First-principles data

Na<sub>4</sub>ReO<sub>5</sub> (sodium rhenium oxide) (space group No. 2); r2SCAN; VB effective density of states at room temperature: 8.7e+20 cm^-3; valence-band separation E<sub>v1</sub> − E<sub>v2</sub> within the VBM spin channel: 0.17 eV; splitting between the highest spin-up and highest spin-down valence states: 2.56 eV
Np<sub>3</sub>CmO<sub>8</sub> (space group No. 166); r2SCAN; VB effective density of states at room temperature: 1.6e+20 cm^-3; valence-band separation E<sub>v1</sub> − E<sub>v2</sub> within the VBM spin channel: 0.01 eV; splitting between the highest spin-up and highest spin-down valence states: 2.05 eV
Na3Ca2EuBiSb2 (space group Amm2); r2SCAN+rVV10; VB effective density of states at room temperature: 3.3e+20 cm^-3; valence-band separation E<sub>v1</sub> − E<sub>v2</sub> within the VBM spin channel: 0.00 eV; splitting between the highest spin-up and highest spin-down valence states: 0.65 eV
SrPuO<sub>4</sub> (strontium plutonium oxide) (space group No. 12); r2SCAN; VB effective density of states at room temperature: 3.4e+19 cm^-3; valence-band separation E<sub>v1</sub> − E<sub>v2</sub> within the VBM spin channel: 0.78 eV; splitting between the highest spin-up and highest spin-down valence states: 0.89 eV
K<sub>2</sub>CoPd<sub>2</sub>O<sub>6</sub> (potassium cobalt palladium oxide) (space group No. 12); r2SCAN+U; VB effective density of states at room temperature: 7.6e+20 cm^-3; valence-band separation E<sub>v1</sub> − E<sub>v2</sub> within the VBM spin channel: 0.01 eV; splitting between the highest spin-up and highest spin-down valence states: 0.06 eV
NaLiNi2F6 (space group R3); r2SCAN+U; VB effective density of states at room temperature: 2.8e+21 cm^-3; valence-band separation E<sub>v1</sub> − E<sub>v2</sub> within the VBM spin channel: 0.00 eV; splitting between the highest spin-up and highest spin-down valence states: 0.01 eV
FeAmO3 (space group Pnma); r2SCAN+U; VB effective density of states at room temperature: 6.5e+19 cm^-3; valence-band separation E<sub>v1</sub> − E<sub>v2</sub> within the VBM spin channel: 0.14 eV; splitting between the highest spin-up and highest spin-down valence states: 1.51 eV
FOV (space group No. 4); r2SCAN+U; VB effective density of states at room temperature: 2e+20 cm^-3; valence-band separation E<sub>v1</sub> − E<sub>v2</sub> within the VBM spin channel: 0.07 eV; splitting between the highest spin-up and highest spin-down valence states: 2.35 eV
B<sub>4</sub>BaO<sub>12</sub>V<sub>3</sub> (space group No. 1); r2SCAN+U; VB effective density of states at room temperature: 7.2e+20 cm^-3; valence-band separation E<sub>v1</sub> − E<sub>v2</sub> within the VBM spin channel: 0.02 eV; splitting between the highest spin-up and highest spin-down valence states: 1.48 eV
Li<sub>2</sub>SrMnCl<sub>6</sub> (lithium strontium manganese chloride) (space group No. 146); r2SCAN+U; VB effective density of states at room temperature: 7.3e+20 cm^-3; valence-band separation E<sub>v1</sub> − E<sub>v2</sub> within the VBM spin channel: 0.00 eV; splitting between the highest spin-up and highest spin-down valence states: 0.73 eV
rhombohedral CsHgAl2Cl8 (space group R-3); r2SCAN+rVV10; VB effective density of states at room temperature: 1.1e+21 cm^-3; valence-band separation E<sub>v1</sub> − E<sub>v2</sub> within the VBM spin channel: 2.05 eV; splitting between the highest spin-up and highest spin-down valence states: 2.04 eV
CaBi2InO6 (space group R3); r2SCAN; VB effective density of states at room temperature: 1.1e+20 cm^-3; valence-band separation E<sub>v1</sub> − E<sub>v2</sub> within the VBM spin channel: 0.87 eV; splitting between the highest spin-up and highest spin-down valence states: 0.45 eV
Cu<sub>9</sub>Na<sub>6</sub>O<sub>32</sub>P<sub>8</sub> (space group No. 2); r2SCAN; VB effective density of states at room temperature: 9.6e+19 cm^-3; valence-band separation E<sub>v1</sub> − E<sub>v2</sub> within the VBM spin channel: 0.24 eV; splitting between the highest spin-up and highest spin-down valence states: 0.30 eV
NaNi2RuO6 (space group R3); r2SCAN+U; VB effective density of states at room temperature: 1.6e+21 cm^-3; valence-band separation E<sub>v1</sub> − E<sub>v2</sub> within the VBM spin channel: 0.03 eV; splitting between the highest spin-up and highest spin-down valence states: 0.37 eV
F<sub>6</sub>MgO<sub>2</sub>V<sub>2</sub> (space group No. 5); r2SCAN+U; VB effective density of states at room temperature: 7.7e+20 cm^-3; valence-band separation E<sub>v1</sub> − E<sub>v2</sub> within the VBM spin channel: 0.08 eV; splitting between the highest spin-up and highest spin-down valence states: 1.94 eV
KTl<sub>2</sub>VF<sub>6</sub> (potassium thallium vanadium fluoride) (space group No. 14); r2SCAN+U; VB effective density of states at room temperature: 1.1e+21 cm^-3; valence-band separation E<sub>v1</sub> − E<sub>v2</sub> within the VBM spin channel: 0.00 eV; splitting between the highest spin-up and highest spin-down valence states: 2.30 eV
C<sub>20</sub>H<sub>36</sub>Cl<sub>2</sub>CuN<sub>12</sub>O<sub>8</sub> (space group No. 2); r2SCAN+rVV10; VB effective density of states at room temperature: 4e+20 cm^-3; valence-band separation E<sub>v1</sub> − E<sub>v2</sub> within the VBM spin channel: 1.22 eV; splitting between the highest spin-up and highest spin-down valence states: 0.75 eV
KNpS<sub>2</sub> (potassium neptunium sulfide) (space group No. 166); r2SCAN+rVV10; VB effective density of states at room temperature: 6.3e+19 cm^-3; valence-band separation E<sub>v1</sub> − E<sub>v2</sub> within the VBM spin channel: 0.16 eV; splitting between the highest spin-up and highest spin-down valence states: 2.33 eV
Na<sub>2</sub>WF<sub>6</sub> (sodium tungsten fluoride) (space group No. 136); r2SCAN+U; VB effective density of states at room temperature: 4.5e+20 cm^-3; valence-band separation E<sub>v1</sub> − E<sub>v2</sub> within the VBM spin channel: 0.00 eV
BrK<sub>4</sub>O<sub>12</sub> (space group No. 204); r2SCAN; VB effective density of states at room temperature: 2.8e+20 cm^-3; valence-band separation E<sub>v1</sub> − E<sub>v2</sub> within the VBM spin channel: 0.00 eV; splitting between the highest spin-up and highest spin-down valence states: 0.01 eV
KMn(SO$_4$)$_2$ (space group P$\bar{1}$); r2SCAN+U; VB effective density of states at room temperature: 1.4e+20 cm^-3; valence-band separation E<sub>v1</sub> − E<sub>v2</sub> within the VBM spin channel: 0.61 eV; splitting between the highest spin-up and highest spin-down valence states: 0.64 eV
Cu<sub>3</sub>O<sub>11</sub>V<sub>2</sub> (space group No. 12); r2SCAN; VB effective density of states at room temperature: 3.6e+20 cm^-3; valence-band separation E<sub>v1</sub> − E<sub>v2</sub> within the VBM spin channel: 0.43 eV; splitting between the highest spin-up and highest spin-down valence states: 0.00 eV
Ba2La2CoW2O12 (space group R-3m); r2SCAN+U; VB effective density of states at room temperature: 3.8e+20 cm^-3; valence-band separation E<sub>v1</sub> − E<sub>v2</sub> within the VBM spin channel: 0.13 eV; splitting between the highest spin-up and highest spin-down valence states: 0.33 eV
GdP<sub>2</sub>RbS<sub>6</sub> (space group No. 2); r2SCAN+rVV10; VB effective density of states at room temperature: 5.7e+19 cm^-3; valence-band separation E<sub>v1</sub> − E<sub>v2</sub> within the VBM spin channel: 0.16 eV; splitting between the highest spin-up and highest spin-down valence states: 0.01 eV
Li<sub>2</sub>TlCrBr<sub>6</sub> (lithium thallium chromium bromide) (space group No. 146); r2SCAN+U+rVV10; VB effective density of states at room temperature: 4.5e+20 cm^-3; valence-band separation E<sub>v1</sub> − E<sub>v2</sub> within the VBM spin channel: 0.60 eV; splitting between the highest spin-up and highest spin-down valence states: 0.06 eV
CoFeV4O12 (space group P1); r2SCAN+U; VB effective density of states at room temperature: 8.6e+20 cm^-3; valence-band separation E<sub>v1</sub> − E<sub>v2</sub> within the VBM spin channel: 1.09 eV; splitting between the highest spin-up and highest spin-down valence states: 1.32 eV
InPuCl<sub>5</sub> (indium plutonium chloride) (space group No. 15); r2SCAN+rVV10; VB effective density of states at room temperature: 1.9e+20 cm^-3; valence-band separation E<sub>v1</sub> − E<sub>v2</sub> within the VBM spin channel: 0.09 eV; splitting between the highest spin-up and highest spin-down valence states: 0.07 eV
K<sub>2</sub>CuUCl<sub>8</sub> (potassium copper uranium chloride) (space group No. 10); r2SCAN+U; VB effective density of states at room temperature: 2.5e+20 cm^-3; valence-band separation E<sub>v1</sub> − E<sub>v2</sub> within the VBM spin channel: 0.13 eV; splitting between the highest spin-up and highest spin-down valence states: 0.27 eV
GaNb<sub>4</sub>Te<sub>8</sub> (gallium niobium telluride) (space group No. 160); r2SCAN+rVV10; VB effective density of states at room temperature: 2.2e+20 cm^-3; valence-band separation E<sub>v1</sub> − E<sub>v2</sub> within the VBM spin channel: 0.17 eV; splitting between the highest spin-up and highest spin-down valence states: 0.12 eV
CsRbOs2O8 (space group C2/m); r2SCAN+rVV10; VB effective density of states at room temperature: 6.6e+20 cm^-3; valence-band separation E<sub>v1</sub> − E<sub>v2</sub> within the VBM spin channel: 0.00 eV
Rb<sub>3</sub>Ac<sub>3</sub>PuO<sub>8</sub> (rubidium actinium plutonium oxide) (space group No. 166); r2SCAN; VB effective density of states at room temperature: 1.9e+20 cm^-3; valence-band separation E<sub>v1</sub> − E<sub>v2</sub> within the VBM spin channel: 0.02 eV; splitting between the highest spin-up and highest spin-down valence states: 1.59 eV
LiMn<sub>2</sub>O<sub>10</sub>P<sub>2</sub> (space group No. 1); r2SCAN+U; VB effective density of states at room temperature: 4.7e+20 cm^-3; valence-band separation E<sub>v1</sub> − E<sub>v2</sub> within the VBM spin channel: 0.12 eV; splitting between the highest spin-up and highest spin-down valence states: 0.19 eV